First-principles data

InSn [P4/mmm], +2% uniaxial strain along [100] by r²SCAN+SOC (remark: doubtful: the k-mesh, or the interpolation on it, may be too coarse) → strain energy 2.433 meV per atom, uniaxial stress (tension positive) 1.365 GPa
Ge6Se5Te [C2/m, monoclinic], -2% biaxial strain in the (010) plane by DFT (PBEsol) → strain energy 7.968 meV per atom, mean in-plane stress σ∥ (positive = tensile) -2.987 GPa
B2NP [Pmc2_1, orthorhombic], +2.4% biaxial strain in the (001) plane by DFT (LDA) → strain energy 18.48 meV per atom, mean in-plane stress σ∥ (positive = tensile) 14.12 GPa
ordered Mg0.4Cd0.6S [Imm2, orthorhombic], +2% biaxial strain in the (100) plane, other dimensions held by SevenNet-l3i5+D3(BJ) (machine-learned potential) → strain energy 7.346 meV per atom, mean in-plane stress σ∥ (positive = tensile) 2.361 GPa
Ca3PBr3 [Pm-3m, cubic], -1.5% uniaxial strain along [001] by PET-OMat-S (machine-learned potential) → strain energy 1.775 meV per atom, uniaxial stress (tension positive) -1.325 GPa
RbScGeCl6 [P312, trigonal], -2.25% biaxial strain in the (10-10) plane by MACE-MPA-0 (machine-learned potential) → strain energy 1.808 meV per atom, mean in-plane stress σ∥ (positive = tensile) -0.398 GPa
PdTeO3 [P2_1/m, monoclinic], +1% biaxial strain in the (001) plane, other dimensions held by rVV10 → strain energy 0.869 meV per atom, mean in-plane stress σ∥ (positive = tensile) 0.857 GPa
MnPd2PtO6 [Cmmm, orthorhombic], +0.75% biaxial strain in the (001) plane by MACE-MPA-0 (machine-learned potential) → strain energy 1.023 meV per atom, mean in-plane stress σ∥ (positive = tensile) 1.870 GPa
BaMg2SeS2 [Immm, orthorhombic], +1.5% uniaxial strain along [001] by DFT (LDA) → strain energy 1.326 meV per atom, uniaxial stress (tension positive) 1.319 GPa
ordered MgSe0.5S0.5 [P-4m2, tetragonal], -2% uniaxial strain along [100] by DFT (LDA) → strain energy 1.582 meV per atom, uniaxial stress (tension positive) -1.063 GPa
TiPtSi [F-43m, cubic], +1% biaxial strain in the (001) plane by DFT (PBEsol) → strain energy 2.138 meV per atom, mean in-plane stress σ∥ (positive = tensile) 2.169 GPa
Sb2AsS2 [C2/m, monoclinic], +2.25% biaxial strain in the (001) plane by rVV10 → strain energy 5.067 meV per atom, mean in-plane stress σ∥ (positive = tensile) 1.346 GPa, average DOS within approximately ±0.2 eV of the Fermi level 0.017 states/eV per atom
TiCu4 [I4/m, tetragonal], +1.5% biaxial strain in the (001) plane by EAM (force field) → strain energy 0.998 meV per atom, mean in-plane stress σ∥ (positive = tensile) 0.664 GPa
In7Te10 [R32, rhombohedral], +0.75% biaxial strain in the (0001) plane by MACE-MPA-0 (machine-learned potential) → strain energy 0.347 meV per atom, mean in-plane stress σ∥ (positive = tensile) 0.185 GPa
Na2ScBiSe2S2 [P2/m, monoclinic], +0.5% biaxial strain in the (001) plane by SevenNet-0+D3(BJ) (machine-learned potential) → strain energy 0.310 meV per atom, mean in-plane stress σ∥ (positive = tensile) 0.425 GPa
Ti5TaRu6 [Cmmm], -1% biaxial strain in the (100) plane by PET-OMat-S (machine-learned potential) → strain energy 3.642 meV per atom, mean in-plane stress σ∥ (positive = tensile) -3.959 GPa